Crystal; Symmetry; System; Theory; Remark; Result
RuRh7; Fm-3m; -; r²SCAN; -; "elastic constant (C11) 459 GPa; elastic constant (C12) 205 GPa; elastic constant (C44) 207 GPa"
K2(OH)Br; P21/m; K vacancy, site 2e at 0.2 0.25 0.38; r2SCAN with HSE06 band edges; further charges may be stable; "zero phonon line (electron capture at charge 0) 3.15 eV; relaxation energy (electron capture at charge 0) 1.18 eV; mean phonon energy (electron capture at charge 0) 32 meV; lower bound on the Huang Rhys factor (electron capture at charge 0) 36.9; classical barrier to nonradiative capture (electron capture at charge 0) 0.82 eV; emission peak if radiative (electron capture at charge 0) 1.97 eV"